[HSE06] MgAlAsSe (R3m): computed smallest direct band-gap energy E_g,dir = 2.67 eV, computed energy gap including spin-orbit interaction = 2.57 eV, mass density = 3.47 g/cm^3, signed distance to the hull of all other phases (positive above) = 57 meV/atom
[r2SCANh] RbLuZnWO6 (P21): computed smallest direct band-gap energy E_g,dir = 4.71 eV, computed energy gap including spin-orbit interaction = 4.53 eV, mass density = 7.31 g/cm^3, signed distance to the hull of all other phases (positive above) = 62 meV/atom
[r2SCAN+rVV10] RbSnAs (P3m1): computed smallest direct band-gap energy E_g,dir = 0.58 eV, computed energy gap including spin-orbit interaction = 0.51 eV
[HSE06] Cs2AgSc3F12 (R-3m): computed smallest direct band-gap energy E_g,dir = 5.62 eV, computed energy gap including spin-orbit interaction = 5.40 eV, computed minimum vertical band gap in the presence of SOC = 5.50 eV